Calculated properties

Formula & Symmetry & Method & Calculated electronic band gap E$_{g}$ with SOC included [eV] \\
\hline
Mg$_{24}$HgZn$_{7}$O$_{32}$ & P4/mmm & HSE & 3.68 \\
Na$_{6}$CdSn$_{2}$ & C2/m & r²SCAN & 0.00 \\
La$_{2}$RhGa$_{4}$Sn$_{2}$ & I4/mmm & r²SCAN & 0.00 \\
YMnSn$_{2}$ & Pbam & r²SCAN & 0.00 \\
Nb$_{6}$TeSe$_{2}$ & C2/m & r²SCAN+rVV10 & 0.00 \\
Ba3SnN & P63/mmc & r²SCAN+rVV10 & 0.00 \\
HfRuSn & P-62m & r²SCAN & 0.00 \\
Y$_{8}$SiTe$_{4}$Se$_{3}$ & R-3m & HSE & 0.00 \\